DFT results

| crystal | symmetry | functional | mean separation ⟨d⟩ between tellurium and its 3 closest neighbors [angstrom] | mean separation ⟨d⟩ between sulfur and its 3 closest neighbors [angstrom] |
|---|---|---|---|---|
| CsRbAg6Te3S | Cm | HSE06 | 2.663 | 2.413 |